Computed values

At the r²SCAN+U level, BaSr4Fe5O15 [Cmmm] shows a volume scaling exponent of the magnetic moment of 0.27 and a bulk modulus (K) of 160 GPa.